SnTaS₃Te [P3m1, #156] | PBE+D3(BJ) | volume of the unit cell 132.1 Å³ | number of formula units Z 1
MoSi₂C₃ [P3m1, #156] | hybrid DFT (HSE06) | volume of the unit cell (Z = 1) 66.37 Å³ | volume per atom 11.06 Å³
Bi2O3 [R3m] | HSE06+D3 | unit cell volume (hexagonal axes, Z = 3) 283.1 Å³
Ag₂PbSe₂ [I4/mmm, #139] | MS2 | unit-cell volume (10 atoms) 224.1 Å³
Ti₃ZrC₂S₂ [P3m1, #156] | SevenNet-0 (machine-learned potential) | volume of the unit cell 106.3 Å³ | number of formula units Z 1
PtW₃ [Pm-3n, #223] | r2SCAN-L | volume of the unit cell (Z = 2) 127.5 Å³
Zn₃Ni₄MnO₈ [C2/m, #12] | PBE+U | unit-cell volume 317.8 Å³ | number of formula units Z 2
layered TiLiO₂ | DFT-PBEsol | conventional cell volume (hexagonal axes) 106.1 Å³ | number of atoms in the cell 12
Ga₂Li₂SeS₃ [C2, #5] | HISS+SOC | cell volume V 327.9 Å³ | number of atoms in the cell 16 | volume per atom 20.50 Å³
PdFe₃B₂ [Fmm2, #42] | DFT (r2SCAN) | cell volume V (Z = 4) 237.6 Å³ | volume per atom 9.900 Å³
TiSi3 [Cmcm] | DFT (r2SCAN) | conventional cell volume (Z = 4) 232.8 Å³
Pt₇Sc [Fm-3m, #225] | PET-OMAD-S (machine-learned potential) | conventional cell volume 486.3 Å³ | number of formula units Z 4
CaIrH3 [Pm-3m] | DFT (r2SCAN) | unit cell volume 48.80 Å³ | number of formula units Z 1
Co₁₀MoTa [R-3, #148] | DFT-PBEsol | unit-cell volume (hexagonal axes) 400.8 Å³ | number of formula units Z 3
ReNaO₄ [I4₁/a, #88] | r2SCAN+rVV10 | cell volume 319.4 Å³ | number of formula units Z 4
TaZr [Cmmm, #65] | r2SCAN+SOC | conventional cell volume (Z = 2) 80.33 Å³
CrB-type ZrSi | DFT (r2SCAN) | cell volume 141.0 Å³ | number of atoms in the cell 8
Be₄Ni₃Mn [I4/mmm, #139] | r2SCAN+rVV10 | conventional cell volume 144.6 Å³ | number of atoms in the cell 16 | volume per atom 9.040 Å³
YRhWO6 [P212121] | DFT (r2SCAN) | volume of the unit cell 420.5 Å³ | number of atoms in the cell 36
Ba3GeSe4 [P4/mmm] | MACE-MPA-0 (machine-learned potential) | cell volume V (Z = 1) 273.3 Å³
Cd₂Pt [Fm-3m, #225] | SOGGA | volume of the conventional unit cell 251.9 Å³ | number of formula units Z 4 | volume per atom 20.99 Å³
La₂CaSe₄ [Fd-3m, #227] | r2SCAN+rVV10 | conventional cell volume (Z = 8) 1905 Å³
VNb₃CN₂ [Immm, #71] | DFT-PBEsol | volume of the conventional unit cell 158.5 Å³ | number of formula units Z 2 | volume per atom 11.32 Å³
YCsTe₃O₈ [R-3, #148] | r2SCAN+rVV10 | volume of the unit cell (hexagonal axes, Z = 6) 1326 Å³